Computed values

PBEsol gives CoCu3Al2 (space group #65) a volume of the conventional unit cell (12 atoms) of 143.5 Å³.
r2SCAN predicts that La2Pd4Ga3 (space group #64) has a volume of the conventional unit cell of 690.8 Å³, a number of formula units Z of 4 and a volume per atom of 19.19 Å³.